First-principles data

In4Se3 (Pnnm) by B3LYP (remark: it relaxed far from the starting structure) -> calculated smallest valence-to-conduction band separation at the same k-point 1.40 eV [experimental value: band gap = 0.64 eV (orthorhombic, direct)]
KY2PS2 (P-3m1) by r²SCANh -> calculated smallest valence-to-conduction band separation at the same k-point 2.57 eV, calculated band gap in the presence of spin-orbit coupling 1.62 eV, density 3.47 g/cc
Zr2Ni4GaAl (P-3m1) by r²SCAN -> unscreened Drude plasma energy 4.44 eV, lowest of the three principal unscreened plasma energies 3.70 eV, lowest-energy plasmon 15.11 eV, αs (opaque sample) 48 %, daylight transmittance of a 10 nm film 27 %, width of the hyperbolic region 0.00 eV
Li3Tm3ZrSe8 (R-3m) by r²SCAN -> E_form -1.88 eV per atom
MgO(100) grown on 6H SiC(10-10) by r²SCAN+rVV10 with dielectric-dependent hybrid r²SCAN band edges (remark: this method missed its lab check) -> valence band offset Ev(MgO) − Ev(SiC) -2.49 eV, conduction band offset Ec(MgO) − Ec(SiC) 3.01 eV
Y5InTe4 (I4/m) by r²SCAN+rVV10 -> C16 21.3 GPa
ferroelectric orthorhombic HfO2, rhodium dopant on a hafnium site by DD-RSH-CAM (remark: further charges may be stable) -> PL band width W(300 K) for hole capture by the -2 state 0.77 eV
CaLaFeSbO6 (P1), (1-11)-oriented surface, O-terminated, with O and La beneath, from the bulk band edges by r²SCAN+U -> surface electron affinity 2.04 eV
Sr2CuBi (Fm-3m), temperature: 300, bands: hse06, carriers: electrons, doping: 19 by AMSET without the carriers' screening of phonons (r²SCAN's bands fitted to HSE06's, with spin-orbit coupling) -> electron mobility at 300 K (AMSET) 909 cm2/V·s, electron drift mobility along the second-best axis at T = 300 K from AMSET 909 cm2/V·s, relative contribution of polar optical phonons to electron scattering in the pure crystal at 300 K 86 %, inverse electron lifetime due to polar phonons in the impurity-free crystal at 300 K 10.3 per ps, electron mobility at n = 10¹⁹ cm⁻³ and 300 K (AMSET) 664 cm2/V·s, electrical conductivity at an electron concentration of 10¹⁹ cm⁻³ and 300 K (AMSET) 1065 S/cm
Zr4IrGa (P4/mcc) by r²SCAN -> volume scaling exponent of the magnetic moment 12.5
Y2MgFe2 (P4/mbm) by r²SCAN -> plasma frequency 2.93 eV, RMS Fermi velocity 3.67 ×10⁵ m/s, product of resistivity and mean free path 24.2 ×10⁻¹⁶ Ω m², ωp,min 2.89 eV, largest principal value of ωp 3.01 eV, resistivity scaling figure of merit ρλ for the best axis 21.4 ×10⁻¹⁶ Ω m²
KCuS (Pnma), Mn on Cu's site by r²SCAN+rVV10 with HSE06 band edges -> number of unpaired electrons in the +1 charge state 5, number of unpaired electrons in the 0 charge state 4
Sr2Sb2O2S3 (C2/m), electrons by HSE06 with spin–orbit coupling -> peak thermoelectric power factor per relaxation time at 300 K 12 ×10¹⁰ W/(m K² s), peak thermoelectric power factor per relaxation time at 600 K 29 ×10¹⁰ W/(m K² s), peak thermoelectric power factor per relaxation time at 900 K 44 ×10¹⁰ W/(m K² s)
Mo4O11 (Cc) by r²SCAN+U -> magnetization 0.025 T
Na2FeAlO4 (P2/m) by r²SCAN+U -> dNN(Al–O) 1.94 Å, dNN(Fe–O) 2.03 Å, dNN(Na–O) 2.31 Å
BaZn(CO3)F2 (P6_3/m), (0001)-oriented surface, ZnCO3-terminated, with F beneath, from the bulk band edges by r²SCAN -> surface electron affinity 1.21 eV